DFT results

r²SCAN predicts that doubly ordered perovskite NaNiO6WY has a magnetic moment of 0.00 μB/formula unit.

r²SCAN gives Bi2La2Mg (I4/mmm) a magnetic moment of 0.00 μB/formula unit.

PBEsol predicts that ScTi4Tl5 (P4/mmm) has a magnetic moment of 0.00 μB/formula unit.

r2SCAN+rVV10 gives La2MgPtSe5 (Pnma) a magnetic moment of 0.00 μB/formula unit.

HSE06 gives RuGaF6 (R-3) a magnetic moment of 1.00 μB/formula unit.

r²SCAN predicts that AsBa2Ir2Sb (Pmc21) has a magnetic moment of 0.00 μB/formula unit.

PBEsol+SOC predicts that AlCGaLaMn2 (P4mm) (remark: another spin order may be lower) has a magnetic moment of 1.47 μB/formula unit.

r2SCAN+rVV10 predicts that Tl2SiF6 (thallium hexafluorosilicate) (P-3m1) has a magnetic moment of 0.00 μB/formula unit.

r²SCAN gives Ni8Rh (I4/mmm) a magnetic moment of 7.21 μB/formula unit.

r²SCAN predicts that Ba5In2 (C2/c) has a magnetic moment of 0.00 μB/formula unit.

r2SCAN+rVV10 gives TaOF3 (tantalum oxytrifluoride) (I-4) a magnetic moment of 0.00 μB/formula unit.

r²SCAN predicts that GaMoTi2 (Fm-3m) has a magnetic moment of 0.00 μB/formula unit.

r2SCAN+rVV10 gives PbAc4Se3 (I4/mmm) a magnetic moment of 0.00 μB/formula unit.

r²SCAN gives Cd2CuF8 (C2/m) a magnetic moment of 0.00 μB/formula unit.

r²SCAN gives CoCuGa2Rh4 (P4/mmm) a magnetic moment of 3.67 μB/formula unit.

PW91 predicts that WCo2 (P-3m1) (remark: doubtful; another spin order may be lower) has a magnetic moment of 0.73 μB/formula unit.

r²SCAN predicts that Al16Os7Ti6 (Fm-3m) has a magnetic moment of 0.00 μB/formula unit.

PBEsol gives BiO2Tl (I-4) a magnetic moment of 0.00 μB/formula unit.

r2SCAN+rVV10 gives TmAgSn (P63mc) (remark: 4f moments left out) a magnetic moment of 0.00 μB/formula unit.

LDA gives Ce2CuO4 (I4/mmm) (remark: another spin order may be lower) a magnetic moment of 1.27 μB/formula unit.

r2SCAN+rVV10 predicts that Tl2MoSe4 (Pnma) has a magnetic moment of 0.00 μB/formula unit.

HSE06+D3 predicts that Ga16O24SSe3W2 (Cm) has a magnetic moment of 0.00 μB/formula unit.

r2SCAN+rVV10 predicts that SrLaMgTaO6 (Pc) has a magnetic moment of 0.00 μB/formula unit.

PBEsol predicts that C2CoNaO6 (R-3) has a magnetic moment of 0.00 μB/formula unit.

r²SCAN predicts that cubic BaNbO3 has a magnetic moment of 0.00 μB/formula unit.

r²SCAN gives Ca6CoGaNi15Si3Y4 (P-1) (remark: the magnetic order is undecided) a magnetic moment of 0.00 μB/formula unit.

r²SCAN gives Bi3Co2O7 (Cmc21) (remark: another spin order may be lower) a magnetic moment of 5.00 μB/formula unit.

r²SCAN gives AlF6GaRb2 (Fm-3m) a magnetic moment of 0.00 μB/formula unit.

MGGAC predicts that FeTa2V (P4/mmm) (remark: doubtful) has a magnetic moment of 0.09 μB/formula unit.

r2SCAN+U predicts that Ca2MnO6W (P21/c) has a magnetic moment of 0.00 μB/formula unit.

r²SCAN predicts that Ni3BeSi4 (P-1) has a magnetic moment of 0.00 μB/formula unit.

r²SCAN predicts that YRhP (P-62m) has a magnetic moment of 0.00 μB/formula unit.